Q: What does r2SCAN meta-GGA give for TiCaN2 (space group Pmmn, No. 59)?
A: The unit cell volume is 107.4 Å³ and the number of atoms in the cell is 8.

Q: What does DFT (PBEsol) give for hcp Ti?
A: The unit cell volume is 33.27 Å³ and the number of atoms in the cell is 2.

Q: What does PET-OMat-S (machine-learned potential) give for MnZn6O8 (space group Fm-3m, No. 225)?
A: The unit cell volume (Z = 4) is 642.5 Å³.

Task: estimate the DFT (PBE) result for Ti3Nb2Al11 (space group P4mm).
Answer: unit cell volume (16 atoms) 255.8 Å³

Q: What does MACE-MPA-0+D3(BJ) (machine-learned potential) give for beta-Ge3N4 (space group P63/m, No. 176)?
A: The unit cell volume (Z = 2) is 174.5 Å³ and the volume per atom is 12.47 Å³.

Q: What does DFT (PBE) give for AgNiMo2 (space group Pmm2, No. 25)?
A: The unit cell volume is 59.61 Å³ and the number of formula units Z is 1.

Task: estimate the r2SCAN meta-GGA result for Os6CrTiB16 (space group P-6m2, No. 187).
Answer: unit cell volume (24 atoms) 212.4 Å³

Q: What does r2SCAN meta-GGA give for ZnAu5Ag6 (space group C2/m, No. 12)?
A: The unit cell volume (24 atoms) is 410.2 Å³.

Task: estimate the PET-OMat-S (machine-learned potential) result for Cd2SnPb2Se5 (space group I4mm, No. 107).
Answer: unit cell volume 546.2 Å³ and number of formula units Z 2

Task: estimate the rigid-ion Morse (force field) result for Si3GeO8 (space group C2, No. 5).
Answer: unit cell volume 348.2 Å³ and number of formula units Z 2

Q: What does r2SCAN meta-GGA give for TaO5P (space group Ama2, No. 40)?
A: The unit cell volume (Z = 4) is 329.6 Å³ and the volume per atom is 11.77 Å³.

Task: estimate the PBE+D3(BJ) result for VS2 (space group P-3m1, No. 164).
Answer: unit cell volume (3 atoms) 47.85 Å³ and volume per atom 15.95 Å³

Q: What does PET-OMAD-S (machine-learned potential) give for ordered Ge1.5Si0.5C (space group P63/mmc, No. 194)?
A: The unit cell volume (12 atoms) is 153.2 Å³ and the volume per atom is 12.76 Å³.

Q: What does r²SCAN+rVV10 give for Cr3Mn3Ir2 (space group P-6m2)?
A: The unit cell volume is 93.55 Å³, the number of formula units Z is 1 and the volume per atom is 11.69 Å³.

Q: What does r²SCAN+rVV10 give for InO3H3 (space group R-3, No. 148)?
A: The unit cell volume (hexagonal axes) is 751.8 Å³ and the number of formula units Z is 12.

Task: estimate the PET-OMAD-S+D3(BJ) (machine-learned potential) result for Zn2BeSeTe2 (space group Imm2, No. 44).
Answer: unit cell volume 277.1 Å³, number of formula units Z 2 and volume per atom 23.09 Å³